Simulation summary

HSE06 gives F-43m CuCl(110) on F-43m AlP(110) (remark: this method missed its lab check) a valence band offset of CuCl with respect to AlP of 0.10 eV and a conduction band offset of CuCl with respect to AlP of 0.19 eV.

r2SCAN+rVV10 with HSE06 band edges predicts that the CdTe(100) (F-43m)/TeO<sub>2</sub>(101) (P4<sub>1</sub>2<sub>1</sub>2) heterojunction has a valence band offset of CdTe with respect to TeO<sub>2</sub> of 2.11 eV and a conduction band offset of CdTe with respect to TeO<sub>2</sub> of -0.727 eV.

r2SCAN+rVV10 with HSE06 band edges gives the KInTe<sub>2</sub>(100) (I4/mcm)/Ge<sub>2</sub>Sb<sub>2</sub>Te<sub>5</sub>(0001) (P-3m1) heterojunction a valence band offset of KInTe<sub>2</sub> with respect to Ge<sub>2</sub>Sb<sub>2</sub>Te<sub>5</sub> of -1.03 eV and a conduction band offset of KInTe<sub>2</sub> with respect to Ge<sub>2</sub>Sb<sub>2</sub>Te<sub>5</sub> of 0.25 eV.

r2SCAN+rVV10 with HSE06 band edges predicts that the SnO<sub>2</sub>(100) (P4<sub>2</sub>/mnm)/CaSb<sub>2</sub>O<sub>6</sub>(11-20) (P-31m) heterojunction has a valence band offset of SnO<sub>2</sub> with respect to CaSb<sub>2</sub>O<sub>6</sub> of 0.07 eV and a conduction band offset of SnO<sub>2</sub> with respect to CaSb<sub>2</sub>O<sub>6</sub> of -1.89 eV.